First-principles data

Formula	Space group	Theory	Hole mass in the heaviest direction [m_e]	Hole density of states mass [m_e]	Effective density of valence states at 300 K [per cm³]
ordered Mg₀.₂Hg₀.₈Se	I-4m2	HSE06+SOC	1.3	0.64	1.3e+19
CuAg₂AsSe₄	I-4	HSE06+SOC	0.50	0.42	6.7e+18
3R-TaS2	R3m	HSE	5.7	4.0	2e+20